Calculated properties

[DFT-HSE06] MgRh2CuB (P4/mmm): volume of the unit cell (5 atoms) = 64.83 Å³, volume per atom = 12.97 Å³
[revPBE] copper: conventional cell volume = 49.12 Å³, number of atoms in the cell = 4, volume per atom = 12.28 Å³
[HSE06+D3] Sc2H2FBr3 (P3m1): unit cell volume (Z = 1) = 138.5 Å³
[DFT-PBE] InGa2AlO6 (Cm): cell volume = 231.1 Å³, number of formula units Z = 2
[DFT-r2SCAN] titanium(IV) oxide (Pnma): cell volume V (12 atoms) = 196.6 Å³
[DFT-PBEsol] CsTi2CP (P4mm): unit cell volume (Z = 1) = 118.9 Å³, volume per atom = 23.79 Å³
[DFT-r2SCAN] In5P3SO2 (Pmm2): cell volume = 270.7 Å³, number of formula units Z = 1
[r2SCANh] NbO(AsO4) (P4/n): unit-cell volume = 175.4 Å³, number of formula units Z = 2